Simulation summary

compound & symmetry & system & theory & remark & result \\
\hline
ScAgTe2 & P-421m & neutral Ag vacancy, 32-atom cell, from the pure elements & r2SCAN & - & formation energy 0.51 eV \\
Ra2PaP3 & C2/m, No. 12 & - & r2SCAN+rVV10 & - & energy above hull 0.0 meV/atom; cohesive energy 4.70 eV/atom; density 6.84 g/cm³; formation energy with spin-orbit coupling -1.238 eV/atom \\
MgSiP2 & Pna21, No. 33 & - & r2SCAN & - & electron effective mass 0.60 electron masses \\
CuPuSnS3 & P21/m, No. 11 & - & r2SCAN & - & computed least direct gap 0.71 eV; computed band gap with spin-orbit coupling 0.40 eV \\
KCr5S8 & C2/m, No. 12 & (9 1 -1) surface plane, KCr5S8-terminated, with KCr5S8 beneath, from the bulk band edges & r2SCAN & - & surface ionization energy 5.09 eV \\
MgRhBi & I4/mmm, No. 139 & - & r2SCAN+rVV10 & - & density 9.11 g/cm³; energy above competing phases -38 meV/atom; cohesive energy 3.80 eV/atom; states at Fermi level 0.30 per eV per atom \\
ZnFe(O2)F5 & Imma & - & r2SCAN+U & - & log moment slope with log volume 0.03; hydrostatic bulk modulus 18.5 GPa \\
W5MoIr5Cu & Pm, No. 6 & neutral tungsten vacancy (site 1 of 5), 24 atoms/cell & vdW-DF-C09 & - & density of states within about 0.4 eV of the Fermi level 0.742 states/eV per atom \\
Ta2NbN3 & P-62m, No. 189 & - & r2SCAN & - & magnetic moment 0.00 μB per atom \\
MgZn2BeO4 & I-42m, No. 121 & - & r2SCAN & - & rms displacement along one axis at 298 K (Mg) 0.078 Å; rms displacement along one axis at 298 K (Zn) 0.078 Å; rms displacement along one axis at 298 K (Be) 0.077 Å; rms displacement along one axis at 298 K (O) 0.075 Å \\
Lu2MnCo2 & Immm, No. 71 & - & HISS & - & computed band gap 0.00 eV \\
ordered AlP0.4As0.4Sb0.2 & R3m, No. 160 & - & MACE-MPA-0 (machine-learned potential) & - & lowest optical phonon at the zone centre (negative if imaginary) 46.88 cm⁻¹ \\
ZnV3O8 & Iba2 & - & r2SCAN+U & - & computed least direct gap 1.60 eV \\
K2CeNp2S6 & C2/m, No. 12 & - & r2SCAN+rVV10 & - & electron effective mass 1.70 electron masses \\
C9H16Cl2NO8Pr & P-1, No. 2 & - & r2SCAN+rVV10 & - & elastic constant (C24) -0.6 GPa; elastic constant (C25) 0.4 GPa; elastic constant (C26) -0.9 GPa; elastic constant (C34) -1.4 GPa; elastic constant (C35) -1.3 GPa; elastic constant (C36) -2.3 GPa \\
BaZnTe2O7 & Ama2, No. 40 & evaluated at temperature T = 300 K & r2SCAN & - & median free path (heat carriers) 28 nm; median speed (heat carriers) 2.5 km/s; median lifetime (heat carriers) 9.4 ps \\
C10H12N4O5S & P1, No. 1 & - & HSE06 & - & computed band gap 4.18 eV \\
Hf3V2Si3 & P63/mcm, No. 193 & - & r2SCAN & - & largest atomic moment 1.06 μB; magnetisation 0.00 T; size of the spin polarisation at Fermi level 0.00 %; lead of parallel spins over the best other order -41 meV per magnetic atom \\
Y2ScN3 & P-3m1, No. 164 & zirconium replacing yttrium, under the most favorable growth conditions for the defect & r2SCAN with HSE06 band edges & further charges may be stable; Its formation energy is below zero at every Fermi level, so either the crystal takes up this defect in bulk, or a competing phase that would limit it isn't listed & formation energy with Fermi level at valence band top (charge +1) -1.34 eV; formation energy with Fermi level at valence band top (charge 0) -0.35 eV \\
La2MgSb2 & P4/mbm, No. 127 & - & r2SCAN+rVV10 & - & permittivity at 633 nm (ε1) 5.7; permittivity at 633 nm (ε2) 18 \\
ZrMo6S8 & R-3, No. 148 & - & r2SCAN & - & electrons per atom (filled shells, Zr 4d) 2.6; electrons per atom (filled shells, Mo 4d) 5.2; band centre from the valence band top (filled shells, Mo 4d) -2.84 eV; electrons per atom (filled shells, S 3p) 4.5; band centre from the valence band top (filled shells, S 3p) -4.29 eV \\
RhGeSbO6 & P-31c, No. 163 & - & r2SCAN & - & mean Bader basin volume (Rh) 12.3 Å³; mean Bader basin volume (Ge) 6.0 Å³; mean Bader basin volume (Sb) 8.9 Å³; mean Bader basin volume (O) 11.1 Å³ \\
Ti6GaSi & P-6m2, No. 187 & - & AM05 & - & density of states within about 0.2 eV of the Fermi level 0.741 states/eV per atom \\
RuPt2Li & P4/mmm, No. 123 & - & LDA & doubtful: it includes the strain energy of another functional's geometry & formation energy -0.18 eV per atom \\
CoCr2Se3S & Cm, No. 8 & - & r2SCAN and HSE06 & - & elastic constant (C11) 105 GPa; elastic constant (C12) 27.2 GPa; elastic constant (C13) 39.5 GPa; elastic constant (C22) 145 GPa; elastic constant (C23) 53.8 GPa; elastic constant (C33) 130 GPa \\
Au8In2Ge & Immm & - & r2SCAN & metallic, and in good metals electrons carry most of the heat & bulk over shear modulus 8.07; longitudinal sound speed 3.00 km/s; transverse sound speed 0.98 km/s; mean sound speed 1.11 km/s; Debye temperature 124 K; minimum lattice thermal conductivity 0.39 W/(m K) \\
YBS3O12 & C2/c & - & r2SCAN & - & electron density of states mass 9.2 m_e; effective density of conduction states at 300 K 7.1e+20 per cm³; distance to the next conduction band 0.00 eV; hole mass 26 m_e; hole density of states mass 17 m_e; effective density of valence states at 300 K 1.8e+21 per cm³ \\
CsCl-type PdLi & Pm-3m & - & PBEsol & - & density of states within about 0.2 eV of the Fermi level 0.357 states/eV per atom; mean Fermi velocity 7.376 10⁵ m/s; Drude plasma energy (mean over directions) 7.156 eV; resistivity times mean free path, ρλ (mean over directions) 8.872 10⁻¹⁶ Ω m² \\
Rb2NaAsF6 & Fm-3m, No. 225 & - & N12 & - & lowest optical phonon at the zone centre (negative if imaginary) 43.44 cm⁻¹; mean electronic relative permittivity 2.277; long-wavelength refractive index (mean over directions) 1.509; birefringence (extraordinary less ordinary index) 0.000 \\
CdSbO2Cl & P21/m, No. 11 & - & r2SCAN+D4 & - & lowest optical phonon at the zone centre (negative if imaginary) 76.10 cm⁻¹; mean electronic relative permittivity 4.315; long-wavelength refractive index (mean over directions) 2.077 \\
AgScSnS3 & Pnma & - & r2SCAN & - & energy above hull 71 meV/atom; cohesive energy 4.22 eV/atom; density 4.51 g/cm³; formation energy with spin-orbit coupling -1.047 eV/atom \\
LiCo5S8 & F-43m, No. 216 & evaluated at temperature T = 600 K & r2SCAN & - & frequency below which heat is carried in 100 nm grains (50%) 76 cm-1; frequency below which heat is carried in 100 nm grains (90%) 160 cm-1 \\